With GGA-PBE, we obtain for trigonal NiPtCo (P3m1, trigonal) (remark: another spin order may be lower) a magnetic moment per formula unit of 2.69 μB.
Calculations on CsLaCrO4 (P4/nmm) with r2SCAN meta-GGA yield a magnetic moment per formula unit of 0.00 μB.
Calculations on rhombohedral NiMgCl4 (R-3m, rhombohedral) with r2SCAN+U (remark: the magnetic order is undecided) yield a net moment per formula unit of 2.00 μB.
With GGA-PBEsol, we obtain for Fe7Sn (I4/mmm) (remark: another spin order may be lower) a net moment per formula unit of 15.75 μB.
With HSE06 hybrid DFT, we obtain for orthorhombic NiNa2S2 (Ibam, orthorhombic) (remark: not the ground state) a magnetic moment per formula unit of 2.0 μB.
Calculations on monoclinic V2CrKO7 (P2/c, monoclinic) with HSE06 hybrid DFT (remark: the magnetic order is undecided) yield a total magnetic moment per formula unit of 3.00 μB.
With r2SCAN meta-GGA, we obtain for cubic V2SrBaO6 (Fm-3m, cubic) a magnetic moment of 2.0 μB/formula unit.
With r2SCAN meta-GGA, we obtain for tetragonal Co6Cu3Se8 (P-4m2, tetragonal) a total spin moment per formula unit of 0.00 μB.
With r2SCAN meta-GGA, we obtain for cubic ZrB12 (Fm-3m, cubic) a net magnetic moment of 0.00 μB/formula unit.
Calculations on monoclinic WLa3O7 (P21/m, monoclinic) with r2SCAN+U yield a magnetic moment per formula unit of 0.00 μB.
With r2SCAN meta-GGA, we obtain for Y3InSe6 (Pnnm) a magnetic moment of 0.00 μB/formula unit.
Calculations on hexagonal SnIn2Ti (P-62m, hexagonal) with r2SCAN meta-GGA yield a magnetic moment of 0.00 μB/formula unit.
Calculations on tetragonal Cr3P2 (P4/mbm, tetragonal) with GGA-PBEsol (remark: another spin order may be lower) yield a total spin moment of 2.33 μB/formula unit.
Calculations on Ni3RhSi4 (Pm) with r2SCAN meta-GGA yield a net moment of 0.00 μB/formula unit.
With MS2, we obtain for cubic FeMn (Pm-3m, cubic) (remark: other calculations of this phase find no net moment) a magnetic moment of 3.10 μB/formula unit.
With optB86b-vdW, we obtain for rhombohedral InBi2Te4 (R-3m, rhombohedral) a net moment per formula unit of 0.00 μB.
With GGA-PBEsol, we obtain for MnAuNiIn (P-43m) (remark: another spin order may be lower) a net moment per formula unit of 3.97 μB.
Calculations on SrBi4Ti4O15 (I4/mmm) with HSE06 hybrid DFT yield a net magnetic moment of 0.00 μB/formula unit.
With r2SCAN meta-GGA, we obtain for orthorhombic SnNbHf2 (Cmcm, orthorhombic) a total moment μ_tot of 0.00 μB per formula unit.
Calculations on Ba2Bi2O2Se3 (C2/m) with r2SCAN+rVV10 yield a total spin moment of 0.00 μB per formula unit.
Calculations on orthorhombic FeF3 (C2221, orthorhombic) with r2SCAN+U yield a M_tot per f.u. of 0.00 Bohr magnetons.
Calculations on monoclinic Ni2Pt2Co3Fe3 (Pm, monoclinic) with WC (remark: another spin order may be lower) yield a magnetic moment per formula unit of 15.65 μB.
Calculations on hexagonal BN (P-6m2, hexagonal) with optB86b-vdW yield a total magnetic moment per formula unit of 0.00 μB.
With r2SCAN meta-GGA, we obtain for tetragonal BPS4 (I-4, tetragonal) a magnetic moment of 0.00 μB/formula unit.